{"compound": "diamond-cubic Ge", "system": "B at a substitutional site next to B at a substitutional site", "method": "HSE06", "net spin moment at charge -2 [Bohr magnetons]": 0}
{"compound": "Nb3Cl8", "space_group": "P-3m1", "method": "r2SCAN+rVV10 shifted to the HSE06 gap", "static index of refraction (electronic only)": 2.58, "electronic dielectric constant": 6.66, "real refractive index (589 nm)": 2.68, "long-wavelength birefringence": 0.617, "birefringence at 589 nm": 0.701, "photon energy at which the direct absorption coefficient reaches 1 μm⁻¹ [eV]": 1.35}